When FeRh4Zn2Ge in #123 is calculated with r²SCAN + spin-orbit coupling, the magnetic polarization J (spin only) is 0.50 T.